1. Ba₂CaAg₂S₄(0 1 0) (space group C2/m, monoclinic), 6.1 Å film: DFT-HSE06 surface energy 0.87 J/m2
2. wolframite-type ZnMoO₄(1 2 0): DFT-r2SCAN surface energy 0.67 J/m2